DFT results

DFT (PBE) predicts that WMoReC3 [R3] has an atomic volume of 10.3 Å3/atom.

HSE06+D3 gives MgSeO$_3$ (magnesium selenite) [R-3, rhombohedral] a calculated minimum direct band gap of 6.10 eV, a crystallographic density D$_x$ of 3.93 g/cm^3 and an energy above the convex hull of competing phases of 33 meV per atom.

HSEsol predicts that ordered InP$_{0.75}$As$_{0.25}$ [I-42m, tetragonal] (keeping the In$_4$P$_3$Sb lattice) has a calculated band gap of 0.75 eV.

r2SCAN meta-GGA predicts that Li$_4$ZnP$_2$ [R3m, rhombohedral] has a high-frequency dielectric constant ε$_∞$ (r2SCAN) of 8.19.

r2SCAN+rVV10 gives CsTi$_2$Sb$_2$H [P4/mmm, tetragonal] an atomic volume of 25.0 Å3/atom.

r2SCAN+SOC predicts that ReC$_2$ [P6$_3$/mmc, hexagonal] (keeping the ReB$_2$ lattice) has an average DOS within approximately ±0.2 eV of the Fermi level of 0.530 states/eV per atom.

r2SCAN meta-GGA predicts that LiBeAl$_2$ [Cmcm, orthorhombic] has a crystallographic density D$_x$ of 1.93 g/cm^3, a cohesive energy per atom of 3.17 eV atom⁻¹ and a total DOS at the Fermi energy of 0.28 per eV per atom.

r2SCAN+U predicts that LiMnSbO$_4$ [P4/nmm, tetragonal] has an E$_f$ of -1.84 eV atom⁻¹.

r2SCAN meta-GGA predicts that SrCuH [Cmcm] has a net magnetic moment μ of 0.00 μB/atom.

DFT (PBEsol) gives LaCu$_2$ [P6/mmm, hexagonal] (ε_[0001] = +0.8%, uniaxial) a (ρλ)_ab of 9.653 10⁻¹⁶ Ω m², a product of resistivity and electron mean free path along the c direction of 15.47 10⁻¹⁶ Ω m², an E$_{strain}$ of 0.313 meV per atom and a longitudinal stress in uniaxial tension (+) or compression (−) of 0.394 GPa.

r2SCAN+rVV10 predicts that Ca$_2$Y$_2$Sb$_2$O [I4/mmm, tetragonal] has an atomic volume of 24.0 Å3/atom.

r2SCAN meta-GGA predicts that Ag$_3$Sb [P-3m1, trigonal] has an electrical resistivity at 300 K of 13.7 micro-ohm cm. Experimentally, Ag3Sb (phase not stated) has a resistivity of 108 μΩ cm.

HSE06 hybrid DFT gives BaVN2 [Cmce] a calculated minimum direct band gap of 1.31 eV.

SevenNet-l3i5 (machine-learned potential) gives ordered Sc$_{0.5}$Al$_{0.5}$N [P3m1, trigonal] a lowest q = 0 optical phonon frequency ν$_{opt}$ (minus sign if imaginary) of 189.3 cm^-1.

r2SCAN+rVV10 gives NaCuS [P6$_3$/mmc, hexagonal] a calculated Kane energy at the minimum direct band gap of 3.03 eV.

DFT (PBE) predicts that CaPt$_2$CdH [P4/mmm, tetragonal] has a net magnetic moment μ of 0.00 μB/atom.